DFT results

crystal	symmetry	system	theory	remark	result
Ba3Ga(BO3)3	R-3	-	r2SCAN	-	bulk modulus B 96 GPa
Pd2AuF8	C2/m	-	r2SCAN shifted to the HSE06 gap	-	refractive index nearly perpendicular to (100) at a wavelength of 589 nm 2.88; refractive index at 589 nm at 6° to the c axis 3.71; RI (λ = 589 nm, close to the ac-plane normal) 5.90
YZnPO	R-3m	-	HISS	-	lowest q = 0 optical phonon frequency ν_opt (minus sign if imaginary) 93.39 cm^-1
Mg4InGa5	P4/mmm	-	r2SCAN	-	plasma frequency 8.47 eV; square root of the mean-square Fermi velocity 12.2 ×10⁵ m/s; electrical resistivity times electron MFP 8.84 ×10⁻¹⁶ Ω m²; smallest principal plasma frequency 7.37 eV; ħω_p (max) 8.97 eV; resistivity–mean free path product along the best axis 8.10 ×10⁻¹⁶ Ω m²
ZrSbSe	Immm	-	r2SCAN+rVV10	-	bulk modulus B 86 GPa
TiNi3SiGe	P-6m2	under 4 GPa	LAK	-	calculated band gap 0.0 eV
intermetallic Ba4RhAu2	C2/m	-	r2SCAN	-	ρλ figure of merit along the worst transport axis 35.4 ×10⁻¹⁶ Ω m²; spin polarization of the current 3 %
C4H18N2O9P2	P-1	-	r2SCAN+rVV10	-	effective hole mass along a direction 9° from the a axis 6.1 m₀; hole effective mass at 6 degrees from the crystallographic c direction 14 m₀
intermetallic Mg8AgZn2	C2/m	-	r2SCAN	-	plasma frequency 6.10 eV; square root of the mean-square Fermi velocity 9.61 ×10⁵ m/s; electrical resistivity times electron MFP 13.4 ×10⁻¹⁶ Ω m²; smallest principal plasma frequency 5.70 eV; ħω_p (max) 6.57 eV; resistivity–mean free path product along the best axis 11.8 ×10⁻¹⁶ Ω m²
thallium osmium chloride (Tl3OsCl7)	Cm	Mössbauer signal from 189Os nuclei	r2SCAN+rVV10	-	δ(Os) relative to the ¹⁸⁹Ir source 1.05 mm/s
yttrium nickel fluoride (YNiF6)	P-1	-	r2SCAN+U	-	24 component of the elastic stiffness tensor in Voigt notation 12.7 GPa; 25 component of the elastic stiffness tensor in Voigt notation 10.3 GPa; 26 component of the elastic stiffness tensor in Voigt notation -4.0 GPa; 34 component of the elastic stiffness tensor in Voigt notation -4.6 GPa; 35 component of the elastic stiffness tensor in Voigt notation -1.2 GPa; 36 component of the elastic stiffness tensor in Voigt notation -6.3 GPa
MnNi3Zn2	P4/mmm	-	r2SCAN	-	interband contribution to ε_2 at 0.5 eV 43; interband contribution to ε_2 at 0.75 eV 26; interband contribution to ε_2 at 1 eV 19; interband contribution to ε_2 at 1.25 eV 17; interband contribution to ε_2 at 1.5 eV 18; interband contribution to ε_2 at 2 eV 14
C8H26In2N4	P-1	-	HSE06+D3	-	density ρ 1.875 g/cm³; mean nearest-neighbor separation 1.193 Å; unit cell dimension a 6.193 Å; b-axis lattice constant 7.150 Å; unit-cell edge length c 8.805 Å; In-site bond distance averaged over the first neighbor shell 1.717 Å
Na2ScO6Cl	R-3	-	SOGGA	doubtful	ε_∞ (isotropic average) 4.867; isotropically averaged refractive index n(λ → ∞) 2.206
intermetallic LaHf2Sn	Cmcm	-	r2SCAN	metallic, and in good metals electrons carry most of the heat	Pugh's ratio B/G 1.71; longitudinal sound velocity 3.77 km s⁻¹; sound velocity v_T (shear mode) 2.16 km s⁻¹; average sound speed v_avg 2.40 km s⁻¹; θ_D 237 K; amorphous limit of the lattice thermal conductivity 0.49 W m-1 K-1
Nb5Mn4Fe	P4/mmm	-	r2SCAN	-	11 component of the elastic stiffness tensor in Voigt notation 413 GPa; 12 component of the elastic stiffness tensor in Voigt notation 122 GPa; 13 component of the elastic stiffness tensor in Voigt notation 133 GPa; 33 component of the elastic stiffness tensor in Voigt notation 370 GPa; 44 component of the elastic stiffness tensor in Voigt notation 75.0 GPa; 66 component of the elastic stiffness tensor in Voigt notation 69.4 GPa
Mg6Ir2Pd	P-3m1	-	r2SCAN	-	unscreened free-electron (Drude) plasma energy 4.80 eV; minimum unscreened plasma energy over polarizations 4.20 eV; lowest bulk plasmon energy 14.27 eV; −Re(ε)/Im(ε) at a wavelength of 633 nm 0.54; fraction of incident sunlight absorbed by an opaque specimen 37 %; visible light transmittance of a 10 nm film 33 %
zirconium gold sulfide (Zr5Au3S)	P63/mcm	-	r2SCAN	-	total spin magnetization with SOC 0.69 μB per formula unit
SrSbS4	P-1	-	HSE06	-	calculated smallest valence-to-conduction band gap at the same k-point 1.818 eV
Rb2Na2CeS4	C2/m	-	r2SCAN+rVV10	-	electron density-of-states effective mass 31 m₀; effective density of states at the conduction band edge at 300 K 4.4e+21 cm⁻³; energy difference between the first and second conduction bands 0.01 eV; hole effective mass m_h* 4.3 m₀; DOS effective mass m*_DOS (holes) 7.2 m₀; valence band effective density of states N_v at 300 K 4.8e+20 cm⁻³
manganese carbide (Mn2C)	P-31m	-	r2SCAN	-	ε′(633 nm) 0.23; imaginary part of the dielectric function at 633 nm 19
In0.875Ga0.125As/In0.8125Al0.1875As0.75P0.25 interface, strained to InP (001)	-	-	HSE06+SOC	-	conduction band offset E_c(In0.8125Al0.1875As0.75P0.25) − E_c(In0.875Ga0.125As) 0.362 eV; valence band offset E_v(In0.875Ga0.125As) − E_v(In0.8125Al0.1875As0.75P0.25) 0.255 eV; calculated band gap of In0.875Ga0.125As 0.369 eV; calculated band gap of In0.8125Al0.1875As0.75P0.25 0.986 eV
PdSn/BeTe (001) metal-semiconductor junction	-	-	r2SCAN	-	interfacial energy per unit area (γ_int) 0.90 J/m^2
AlSiCN	Pmn21	-	r2SCAN	-	calculated direct band gap 4.22 eV
elpasolite Cs2KScCl6	Fm-3m	-	r2SCAN+rVV10	-	average Cs Bader charge 0.89 e; average K Bader charge 0.84 e; average Sc Bader charge 2.02 e; average Cl Bader charge -0.77 e
Sc5Bi4Te	I4/m	-	r2SCAN	-	Drude plasma frequency 3.0 eV; rms Fermi velocity √⟨v_F²⟩ 0.56 ×10⁶ m/s; total DOS at the Fermi level (both spins) 0.29 per eV per atom; electron-phonon interaction constant λ_el-ph 0.16; electron–phonon transport coupling constant λ_tr 0.20; phonon energy at which the cumulative transport electron-phonon coupling reaches half its total 21 meV
intermetallic RhZn	C2/m	-	r2SCAN	-	ε′(633 nm) -5.8; imaginary part of the dielectric function at 633 nm 28
rhombohedral CaMgC2O6 (10-14)/cubic BeS (100) interface	-	-	r2SCAN+rVV10	-	work of separation W_sep 0.898 J/m^2; shortest interfacial contact distance 1.61 Å; interfacial dipole shift -1.48 eV
KRaAmWO6	F-43m	-	r2SCAN	-	local magnetic moment on Am 5.27 Bohr magnetons; local magnetic moment on W 0.04 Bohr magnetons
CaY4S7	Cm	-	r2SCAN	-	slope of E_g versus pressure -31.9 meV/GPa; calculated hydrostatic deformation potential of the gap (dE_g/dlnV) 2.34 eV; calculated logarithmic volume derivative of the minimum direct bandgap 1.14 eV; bulk modulus B 73.1 GPa
intermetallic Sc2Ni3Ga5	Cmc21	-	r2SCAN	-	nearest-neighbour bond length d(Ni–Ga) 2.37 Å; nearest-neighbour bond length d(Sc–Ni) 2.65 Å; nearest-neighbour bond length d(Sc–Ga) 2.82 Å
hafnium titanium palladium arsenide (Hf2TiPd4As4)	Pm	-	r2SCAN	-	ρλ figure of merit along the worst transport axis 248 ×10⁻¹⁶ Ω m²